First-principles data

monoclinic Na3Mn2CrS6 (sodium manganese chromium sulfide) (space group C2/m); r2SCAN; VB1–VB2 splitting in the spin channel of the VBM 0.14 eV